Formula & Space group & Case & Functional & Remark & Result \\
\hline
R3c LiTaO₃(11-20)/Fd-3m La₂Hf₂O₇(110) stack & - & - & r2SCAN+rVV10 with HSE06 band edges & - & Ev(LiTaO₃) - Ev(La₂Hf₂O₇) -0.60 eV; Ec(LiTaO₃) - Ec(La₂Hf₂O₇) -1.26 eV \\
RuPtO₄ & #65 & under biaxial strain of +1.2% in the (001) plane & r2SCAN+SOC & - & atomic volume 11 A^3/atom \\
FeCoGaGe & #216 & - & DFT-r2SCAN & - & magnetization M 0.0 μB/atom \\
C₂₆H₂₀Mn₂N₄O₁₂P₂ & #2 & - & DFT-HSE06 & - & computed smallest direct gap 2.89 eV \\
beta-LaSc₃(BO₃)₄ (11-23) surface & #155 & outermost layer O, subsurface 2 O, O and La, from the bulk band edges & DFT-r2SCAN & - & E_vac − E_VBM 6.7 eV \\
Rb3Li2PuBr9 & P-3m1 & - & r2SCAN+rVV10 & - & computed band gap Eg 0.5 eV \\
MgLa₂SiO₆ & #87 & under biaxial strain of -2.4% in the (001) plane & DFT-PBEsol & - & ΔE vs. the undeformed cell 15.03 meV per atom; average in-plane stress (tensile positive) -9.585 GPa \\
La6AgSb5 & C2/m & compare: mixture & RPBE & - & RPBE equilibrium volume 35.80 A^3/atom; energy of formation E_f at the RPBE level -1.086 eV atom⁻¹ \\
Ba₂Pd₅As₃ & #72 & - & DFT-r2SCAN & - & formation energy per atom -0.8 eV atom⁻¹ \\
MgGaSbTe & #160 & - & r2SCAN+rVV10 & - & atomic volume 31 A^3/atom \\
Ba₈MgAu₄ & #12 & - & DFT-r2SCAN & - & atomic volume 44 A^3/atom \\
crystalline Ti₃WN₄ on an Al₂O₃ substrate, with 4.5 interfacial O atoms per nm² & - & - & r2SCAN with HSE06 band edges & a learned potential made the glass; doubtful & hole Schottky barrier 3.072 eV \\